Computed values

MnCoB4 (#55) / DFT (r2SCAN) / net magnetisation: 0.00 μB per formula unit
K2Be3SiAs4 (C222) / DFT (r2SCAN) / net magnetisation: 0.00 μB per formula unit
CuB2PS6 (#5) / HSEsol / net magnetisation: 0.00 μB per formula unit
LuFe2HfO6 (#11) / r2SCAN+U / net magnetisation: 0.00 μB per formula unit